{"compound": "Cd3MgS3Se", "space_group": "R3m", "method": "PET-OMat-S (machine-learned potential)", "polycrystalline shear modulus in the Voigt-Reuss-Hill approximation [GPa]": 17.49, "E_VRH [GPa]": 47.10, "elastic stiffness coefficient c11 [GPa]": 79.75, "elastic stiffness coefficient c12 [GPa]": 39.57, "elastic stiffness coefficient c13 [GPa]": 34.47, "elastic stiffness coefficient c33 [GPa]": 84.75}
{"compound": "MgCdF4", "space_group": "I41md", "method": "PET-MAD-S 1.6 (machine-learned potential)", "polycrystalline shear modulus in the Voigt-Reuss-Hill approximation [GPa]": 27.86, "E_VRH [GPa]": 75.85, "highest Gamma-point phonon wavenumber of the calculated cell [cm⁻¹]": 522.2, "mixing energy relative to MgF2 and CdF2 in the P42/mnm structure [meV/atom]": 22.41, "isotropic Poisson ratio (VRH)": 0.361, "longitudinal sound speed in the polycrystalline material [km/s]": 5.322}
{"compound": "Pt3Cu4Al", "space_group": "R3m", "method": "EAM (force field)", "polycrystalline shear modulus in the Voigt-Reuss-Hill approximation [GPa]": 41.51, "E_VRH [GPa]": 114.4, "elastic stiffness coefficient c11 [GPa]": 223.9, "elastic stiffness coefficient c12 [GPa]": 128.0, "elastic stiffness coefficient c13 [GPa]": 117.5, "elastic stiffness coefficient c33 [GPa]": 231.9}
{"compound": "ScHfZrAl3", "space_group": "Imm2", "method": "PET-OMAD-S (machine-learned potential)", "polycrystalline shear modulus in the Voigt-Reuss-Hill approximation [GPa]": 51.74, "E_VRH [GPa]": 131.0, "highest Gamma-point phonon wavenumber of the calculated cell [cm⁻¹]": 322.6, "mixing energy relative to ScZr2Al3 and ScHf2Al3 in the Imma structure [meV/atom]": -0.926, "isotropic Poisson ratio (VRH)": 0.266, "longitudinal sound speed in the polycrystalline material [km/s]": 5.257}
{"compound": "UAsSe", "space_group": "P4/nmm", "method": "MACE-MPA-0 (machine-learned potential)", "polycrystalline shear modulus in the Voigt-Reuss-Hill approximation [GPa]": 49.65, "E_VRH [GPa]": 124.0, "elastic stiffness coefficient c11 [GPa]": 150.0, "elastic stiffness coefficient c12 [GPa]": 83.85, "elastic stiffness coefficient c13 [GPa]": 45.74, "elastic stiffness coefficient c33 [GPa]": 111.4}
{"compound": "CuCdGaS3", "space_group": "Cm", "method": "PET-OMAD-S (machine-learned potential)", "polycrystalline shear modulus in the Voigt-Reuss-Hill approximation [GPa]": 25.81, "E_VRH [GPa]": 69.25, "isotropic Poisson ratio (VRH)": 0.342, "longitudinal sound speed in the polycrystalline material [km/s]": 4.788, "polycrystalline transverse sound velocity [km/s]": 2.348, "Debye temperature from elastic wave velocities [K]": 288.2}
{"compound": "PbHgSeTe", "space_group": "Cm", "method": "GGA-PBEsol", "polycrystalline shear modulus in the Voigt-Reuss-Hill approximation [GPa]": 9.82, "E_VRH [GPa]": 27.14, "highest Gamma-point phonon wavenumber of the calculated cell [cm⁻¹]": 188.5, "isotropic Poisson ratio (VRH)": 0.382, "longitudinal sound speed in the polycrystalline material [km/s]": 2.539, "polycrystalline transverse sound velocity [km/s]": 1.109}
{"compound": "K4Pd2TeSe3", "space_group": "Cm", "method": "GGA-PBEsol", "polycrystalline shear modulus in the Voigt-Reuss-Hill approximation [GPa]": 13.49, "E_VRH [GPa]": 34.96, "highest Gamma-point phonon wavenumber of the calculated cell [cm⁻¹]": 229.0, "mixing energy relative to K2PdSe2 and K2PdTe2 in the Immm structure [meV/atom]": 9.452, "isotropic Poisson ratio (VRH)": 0.295, "longitudinal sound speed in the polycrystalline material [km/s]": 3.255}
{"compound": "Ti3MoAl2", "space_group": "Cmmm", "system": "in the unit cell of Ti3MoGa2", "method": "SevenNet-l3i5 (machine-learned potential)", "polycrystalline shear modulus in the Voigt-Reuss-Hill approximation [GPa]": 25.24, "E_VRH [GPa]": 70.96, "isotropic Poisson ratio (VRH)": 0.406, "longitudinal sound speed in the polycrystalline material [km/s]": 5.560, "polycrystalline transverse sound velocity [km/s]": 2.216, "Debye temperature from elastic wave velocities [K]": 297.9}
{"compound": "ZrV4W", "space_group": "F-43m", "method": "PET-OMat-S (machine-learned potential)", "polycrystalline shear modulus in the Voigt-Reuss-Hill approximation [GPa]": 28.09, "E_VRH [GPa]": 79.67, "elastic stiffness coefficient c11 [GPa]": 200.7, "elastic stiffness coefficient c12 [GPa]": 143.5, "elastic stiffness coefficient c44 [GPa]": 27.74, "isotropic Poisson ratio (VRH)": 0.418}
{"compound": "FeCoNi3", "space_group": "R3m", "method": "PET-OMat-S (machine-learned potential)", "polycrystalline shear modulus in the Voigt-Reuss-Hill approximation [GPa]": 88.91, "E_VRH [GPa]": 227.7, "elastic stiffness coefficient c11 [GPa]": 316.5, "elastic stiffness coefficient c12 [GPa]": 122.3, "elastic stiffness coefficient c13 [GPa]": 79.44, "elastic stiffness coefficient c33 [GPa]": 359.2}
{"compound": "CrPt9Ag2", "space_group": "P4/mmm", "method": "r2SCAN meta-GGA", "remark": "doubtful", "polycrystalline shear modulus in the Voigt-Reuss-Hill approximation [GPa]": 67.46, "E_VRH [GPa]": 184.0, "elastic stiffness coefficient c11 [GPa]": 289.3, "elastic stiffness coefficient c12 [GPa]": 196.8, "elastic stiffness coefficient c13 [GPa]": 191.3, "elastic stiffness coefficient c33 [GPa]": 290.8}
{"compound": "Cs2ZnTiTe4", "space_group": "I-42m", "method": "PET-OMat-S (machine-learned potential)", "polycrystalline shear modulus in the Voigt-Reuss-Hill approximation [GPa]": 6.61, "E_VRH [GPa]": 17.26, "elastic stiffness coefficient c11 [GPa]": 24.33, "elastic stiffness coefficient c12 [GPa]": 10.40, "elastic stiffness coefficient c13 [GPa]": 6.12, "elastic stiffness coefficient c33 [GPa]": 41.35}
{"compound": "Rb2SrSn2Se4", "space_group": "C2/m", "method": "PET-MAD-S 1.6 (machine-learned potential)", "polycrystalline shear modulus in the Voigt-Reuss-Hill approximation [GPa]": 10.58, "E_VRH [GPa]": 27.15, "isotropic Poisson ratio (VRH)": 0.283, "longitudinal sound speed in the polycrystalline material [km/s]": 2.792, "polycrystalline transverse sound velocity [km/s]": 1.535, "Debye temperature from elastic wave velocities [K]": 158.2}
{"compound": "Ag2Sn2SiGeSe8", "space_group": "C2", "method": "MACE-MPA-0 (machine-learned potential)", "polycrystalline shear modulus in the Voigt-Reuss-Hill approximation [GPa]": 3.92, "E_VRH [GPa]": 10.91, "highest Gamma-point phonon wavenumber of the calculated cell [cm⁻¹]": 373.1, "isotropic Poisson ratio (VRH)": 0.392, "longitudinal sound speed in the polycrystalline material [km/s]": 2.143, "polycrystalline transverse sound velocity [km/s]": 0.904}
{"compound": "Zr6IrSb2", "space_group": "P-62m", "method": "MACE-MPA-0 (machine-learned potential)", "polycrystalline shear modulus in the Voigt-Reuss-Hill approximation [GPa]": 52.55, "E_VRH [GPa]": 136.8, "elastic stiffness coefficient c11 [GPa]": 185.6, "elastic stiffness coefficient c12 [GPa]": 97.14, "elastic stiffness coefficient c13 [GPa]": 83.22, "elastic stiffness coefficient c33 [GPa]": 146.9}
{"compound": "Pb2Sn2HgSe5", "space_group": "Cm", "method": "GGA-PBEsol", "polycrystalline shear modulus in the Voigt-Reuss-Hill approximation [GPa]": 23.46, "E_VRH [GPa]": 59.46, "isotropic Poisson ratio (VRH)": 0.267, "longitudinal sound speed in the polycrystalline material [km/s]": 3.105, "polycrystalline transverse sound velocity [km/s]": 1.750}
{"compound": "ordered MoS0.5Se1.5", "space_group": "P3m1", "method": "rev-vdW-DF2", "polycrystalline shear modulus in the Voigt-Reuss-Hill approximation [GPa]": 36.80, "E_VRH [GPa]": 89.21, "elastic stiffness coefficient c11 [GPa]": 187.8, "elastic stiffness coefficient c12 [GPa]": 44.77, "elastic stiffness coefficient c13 [GPa]": 11.94}
{"compound": "Cr3Te4", "space_group": "R-3", "method": "PET-OMat-S (machine-learned potential)", "polycrystalline shear modulus in the Voigt-Reuss-Hill approximation [GPa]": 17.46, "E_VRH [GPa]": 45.69, "elastic stiffness coefficient c11 [GPa]": 67.34, "elastic stiffness coefficient c12 [GPa]": 27.33, "elastic stiffness coefficient c13 [GPa]": 29.28, "elastic stiffness coefficient c33 [GPa]": 53.25}
{"compound": "CoNiW2As4", "space_group": "P-3m1", "method": "SevenNet-l3i5 (machine-learned potential)", "polycrystalline shear modulus in the Voigt-Reuss-Hill approximation [GPa]": 42.07, "E_VRH [GPa]": 115.5, "elastic stiffness coefficient c11 [GPa]": 177.2, "elastic stiffness coefficient c12 [GPa]": 117.1, "elastic stiffness coefficient c13 [GPa]": 155.7, "elastic stiffness coefficient c33 [GPa]": 200.9}
{"compound": "SrSnO3 (strontium stannate)", "space_group": "R-3", "method": "rigid-ion Morse (force field)", "polycrystalline shear modulus in the Voigt-Reuss-Hill approximation [GPa]": 51.05, "E_VRH [GPa]": 132.7, "elastic stiffness coefficient c11 [GPa]": 204.3, "elastic stiffness coefficient c12 [GPa]": 91.48, "elastic stiffness coefficient c13 [GPa]": 67.04, "elastic stiffness coefficient c33 [GPa]": 152.9}
{"compound": "Zr4HfRu", "space_group": "P4/mmm", "method": "PET-MAD-S 1.6 (machine-learned potential)", "polycrystalline shear modulus in the Voigt-Reuss-Hill approximation [GPa]": 44.71, "E_VRH [GPa]": 115.1, "elastic stiffness coefficient c11 [GPa]": 177.5, "elastic stiffness coefficient c12 [GPa]": 55.71, "elastic stiffness coefficient c13 [GPa]": 62.84, "elastic stiffness coefficient c33 [GPa]": 111.5}
{"compound": "CoPt2Ni3Si6", "space_group": "P4mm", "method": "MACE-MPA-0 (machine-learned potential)", "polycrystalline shear modulus in the Voigt-Reuss-Hill approximation [GPa]": 71.83, "E_VRH [GPa]": 191.7, "elastic stiffness coefficient c11 [GPa]": 223.6, "elastic stiffness coefficient c12 [GPa]": 169.2, "elastic stiffness coefficient c13 [GPa]": 142.7, "elastic stiffness coefficient c33 [GPa]": 426.9}
{"compound": "ZrSc5Ru2Pt4", "space_group": "I4/mmm", "method": "MACE-MPA-0 (machine-learned potential)", "polycrystalline shear modulus in the Voigt-Reuss-Hill approximation [GPa]": 46.87, "E_VRH [GPa]": 126.5, "highest Gamma-point phonon wavenumber of the calculated cell [cm⁻¹]": 290.4, "mixing energy relative to Sc3RuPt2 and Zr3RuPt2 in the P4/mmm structure [meV/atom]": 13.02, "isotropic Poisson ratio (VRH)": 0.350, "longitudinal sound speed in the polycrystalline material [km/s]": 4.457}
{"compound": "BaYTe2", "space_group": "R-3m", "method": "MACE-MPA-0 (machine-learned potential)", "polycrystalline shear modulus in the Voigt-Reuss-Hill approximation [GPa]": 24.54, "E_VRH [GPa]": 62.21, "elastic stiffness coefficient c11 [GPa]": 74.19, "elastic stiffness coefficient c12 [GPa]": 22.97, "elastic stiffness coefficient c13 [GPa]": 35.46, "elastic stiffness coefficient c33 [GPa]": 65.69}
{"compound": "MnLi2SiTe4", "space_group": "I-42m", "system": "in the unit cell of MgLi2SiTe4", "method": "PET-OMat-S (machine-learned potential)", "polycrystalline shear modulus in the Voigt-Reuss-Hill approximation [GPa]": 12.23, "E_VRH [GPa]": 31.51, "elastic stiffness coefficient c11 [GPa]": 38.41, "elastic stiffness coefficient c12 [GPa]": 21.08, "elastic stiffness coefficient c13 [GPa]": 17.89, "elastic stiffness coefficient c33 [GPa]": 33.46}
{"compound": "KSrMg4", "space_group": "F-43m", "method": "GGA-PBEsol", "polycrystalline shear modulus in the Voigt-Reuss-Hill approximation [GPa]": 12.50, "E_VRH [GPa]": 31.64, "elastic stiffness coefficient c11 [GPa]": 36.74, "elastic stiffness coefficient c12 [GPa]": 15.35, "elastic stiffness coefficient c44 [GPa]": 13.87, "isotropic Poisson ratio (VRH)": 0.265}
{"compound": "Rb2ZnH4", "space_group": "I4/mmm", "method": "AM05", "polycrystalline shear modulus in the Voigt-Reuss-Hill approximation [GPa]": 13.61, "E_VRH [GPa]": 32.35, "elastic stiffness coefficient c11 [GPa]": 35.37, "elastic stiffness coefficient c12 [GPa]": 11.37, "elastic stiffness coefficient c13 [GPa]": 9.66}
{"compound": "In2Te5 (diindium pentatelluride)", "space_group": "C2/m", "method": "PET-MAD-S 1.6+D3(BJ) (machine-learned potential)", "polycrystalline shear modulus in the Voigt-Reuss-Hill approximation [GPa]": 11.22, "E_VRH [GPa]": 28.42, "isotropic Poisson ratio (VRH)": 0.266}
{"compound": "BaLaNiO4", "space_group": "I4mm", "method": "MACE-MPA-0 (machine-learned potential)", "polycrystalline shear modulus in the Voigt-Reuss-Hill approximation [GPa]": 48.60, "E_VRH [GPa]": 125.3, "elastic stiffness coefficient c11 [GPa]": 199.4, "elastic stiffness coefficient c12 [GPa]": 62.79, "elastic stiffness coefficient c13 [GPa]": 78.90, "elastic stiffness coefficient c33 [GPa]": 100.4}
{"compound": "AsNi2GaO6", "space_group": "R3", "system": "on the lattice of SbNi2GaO6", "method": "MACE-MPA-0 (machine-learned potential)", "polycrystalline shear modulus in the Voigt-Reuss-Hill approximation [GPa]": 35.81, "E_VRH [GPa]": 96.24, "elastic stiffness coefficient c11 [GPa]": 229.7, "elastic stiffness coefficient c12 [GPa]": 89.36, "elastic stiffness coefficient c13 [GPa]": 26.99, "elastic stiffness coefficient c33 [GPa]": 194.6}
{"compound": "In4AlN2As3", "space_group": "R3m", "method": "SevenNet-l3i5 (machine-learned potential)", "polycrystalline shear modulus in the Voigt-Reuss-Hill approximation [GPa]": 21.11, "E_VRH [GPa]": 57.12, "elastic stiffness coefficient c11 [GPa]": 91.29, "elastic stiffness coefficient c12 [GPa]": 50.87, "elastic stiffness coefficient c13 [GPa]": 43.47, "elastic stiffness coefficient c33 [GPa]": 130.3}